Calculations on SrZrN<sub>2</sub> (space group R-3m, no. 166) with PBEsol, harmonic, at constant volume yield a harmonic heat capacity at 298 K by PBEsol of 82.8 J/(mol K).
Calculations on La2SeS2 (space group Pnma) with a learned potential, harmonic, at constant volume, on a structure that the potential relaxed and DFT didn't yield a harmonic heat capacity at 298 K by a learned potential of 118.0 J/(mol K).
Calculations on Ba<sub>2</sub>Cd(BO<sub>3</sub>)<sub>2</sub> (space group R-3m, no. 166) with r²SCAN, harmonic yield a ratio of the lowest phonon gap's upper edge to its lower (1 if there is no gap) by r2SCAN of 1.59, a zero-point energy by r2SCAN of 79.7 meV per atom, a vibrational entropy at 298 K by r2SCAN of 251 J/(mol K) and a harmonic heat capacity at 298 K by r2SCAN of 195 J/(mol K).
Calculations on TaCoSb (space group F-43m, no. 216) with PBEsol, quasi-harmonic to first order, at constant pressure yield a heat capacity at constant pressure at 300 K by PBEsol of 75.0 J/(mol K).